Computed values

Compound, Space group, Functional, Result
tetragonal LaReN₂, P4/mmm, r2SCAN meta-GGA, D_calc 10.32 g/cm3; signed distance to the hull of all other phases (positive above) -18 meV/atom; atomisation energy per atom 6.32 eV per atom; density of states at the Fermi energy 0.33 per eV per atom
tetragonal CoRh₂Pt₂, I4/mmm, r2SCAN meta-GGA, D_calc 15.64 g/cm3; atomisation energy per atom 5.47 eV per atom; density of states at the Fermi energy 1.204 per eV per atom